[MACE-MPA-0 (machine-learned potential)] FePt3 [P4/mmm, no. 123]: unit cell volume (4 atoms) = 59.82 Å³
[rigid-ion Morse (force field)] MgTiO3 [C2/m, no. 12] (remark: doubtful: it relaxed to a cell whose proportions differ from the given one's by over 8%): unit cell volume = 231.0 Å³, number of formula units Z = 4, volume per atom = 11.55 Å³